Crystal & Symmetry & System & Method & Result \\
\hline
PtAlTaO6 (platinum aluminum tantalum oxide) & P4_2nm & - & r2SCAN & frequency of the most intense IR-active phonon 562 cm-1; integrated molar absorption coefficient of the strongest IR band 2754 km/mol; sum of IR intensities 9845 km/mol; wavenumber of the highest-lying longitudinal polar phonon 830 cm-1 \\
Sr3SeS2 & Immm & electrons & HSE06 + SOC & thermoelectric power at 900 K and a carrier density of 1e+18 cm⁻³ -633 uV/K; thermoelectric power at 900 K and a carrier density of 1e+19 cm⁻³ -435 uV/K; thermoelectric power at 900 K and a carrier density of 1e+20 cm⁻³ -242 uV/K; thermoelectric power at 900 K and a carrier density of 1e+21 cm⁻³ -85 uV/K \\
Sr3TeO6 & R-3 & - & r2SCAN shifted to the HSE06 gap & ordinary index n_o at 589 nm (E ⊥ c) 1.79; refractive index n_c at 589 nm 1.78 \\
CuAgBiO4 (copper silver bismuth oxide) & P-1 & - & vdW-DF-cx & net magnetization 0.00 μB/atom \\